Simulation summary

According to MACE-MPA-0 (machine-learned potential), Co₂Pt₂SiGe in P-6m2 has a unit cell volume of 80.70 Å³ and a number of formula units Z of 1.
According to r2SCAN+rVV10, SbSiSe in C2/m has a unit cell volume (12 atoms) of 333.0 Å³ and a volume per atom of 27.75 Å³.